At the PBEsol level, GaZn₂Ru [P6₃/mmc, #194] shows a volume of the conventional unit cell (Z = 2) of 119.7 Å³.
According to PET-OMat-S (machine-learned potential), Sn3CSi12 [P3m1] has a volume of the conventional unit cell of 338.4 Å³ and a number of formula units Z of 1.
According to PBE, TiVNbN3 [P3m1] has a volume of the conventional unit cell (6 atoms) of 58.17 Å³ and a volume per atom of 9.696 Å³.
At the r²SCAN level, NbPtIn [P-62m] shows a volume of the conventional unit cell (9 atoms) of 160.6 Å³ and a volume per atom of 17.84 Å³.
According to PBEsol, Ag₄Si₂TeSe₅ [Cm, #8] has a volume of the conventional unit cell of 597.4 Å³ and a number of formula units Z of 2.
According to r²SCAN, Ga₆YAs₇ [R3m, #160] has a volume of the conventional unit cell (hexagonal axes, 42 atoms) of 1014 Å³.
At the HSE06 level, LiBSe₂ [I-42d, #122] shows a volume of the conventional unit cell of 281.6 Å³ and a number of formula units Z of 4.
According to r²SCAN, BiYO₃ [P4/nmm, #129] has a volume of the conventional unit cell of 160.0 Å³, a number of formula units Z of 2 and a volume per atom of 16.00 Å³.
According to PBEsol, AgCuGa2Te3S [Cm] has a volume of the conventional unit cell of 413.5 Å³ and a number of formula units Z of 2.
According to r²SCAN, indium bismuthide [F-43m, #216] has a volume of the conventional unit cell of 308.5 Å³ and a number of atoms in the cell of 8.
At the r²SCAN level, Ga₄NiTi₅ [P4/mmm, #123] shows a volume of the conventional unit cell (10 atoms) of 149.6 Å³.
At the PBE level, shandite-type Pb₂Rh₃Se₂ shows a volume of the conventional unit cell (hexagonal axes) of 443.7 Å³ and a number of atoms in the cell of 21.
At the PBEsol level, SnSi₂CGe₂ [Imm2, #44] shows a volume of the conventional unit cell (Z = 2) of 229.4 Å³.
At the EAM (force field) level, PdCo₃ [Immm, #71] shows a volume of the conventional unit cell of 98.12 Å³, a number of atoms in the cell of 8 and a volume per atom of 12.27 Å³.
At the r²SCAN level, Pb₄Fe₄LaCa [P4/mmm, #123] shows a volume of the conventional unit cell (Z = 1) of 233.1 Å³ and a volume per atom of 23.31 Å³.
At the BLYP level, Nb₂CuTl₃Se₁₂ [P2₁/c, #14] (remark: it relaxed far from the starting structure) shows a volume of the conventional unit cell (Z = 4) of 2561 Å³ and a volume per atom of 35.57 Å³.
According to r²SCAN, Pb₇Tl₂S₁₀ [R3m, #160] has a volume of the conventional unit cell (hexagonal axes) of 1565 Å³, a number of atoms in the cell of 57 and a volume per atom of 27.45 Å³.
At the r2SCAN+rVV10 level, NpZn₂TlBr₈ [R-3, #148] shows a volume of the conventional unit cell (hexagonal axes, Z = 3) of 1127 Å³.
According to BLYP, InAgAuCu [F-43m, #216] has a volume of the conventional unit cell of 305.6 Å³ and a number of formula units Z of 4.
According to HSE06, In₂PbTe₄ [I422, #97] has a volume of the conventional unit cell (14 atoms) of 485.9 Å³.
At the revTPSS level, half-Heusler yttrium platinum antimonide shows a volume of the conventional unit cell of 283.3 Å³ and a number of formula units Z of 4.
At the HSE06 level, Mg3MnN2O [P4/mmm] (remark: doubtful) shows a volume of the conventional unit cell of 78.94 Å³, a number of formula units Z of 1 and a volume per atom of 11.28 Å³.
According to PET-MAD-S 1.6+D3(BJ) (machine-learned potential), RhAgSe₂ [R3m, #160] has a volume of the conventional unit cell (hexagonal axes, 12 atoms) of 246.2 Å³ and a volume per atom of 20.52 Å³.
At the PET-OMat-S (machine-learned potential) level, niobium tetratelluride [P4/mcc, #124] shows a volume of the conventional unit cell (10 atoms) of 299.6 Å³.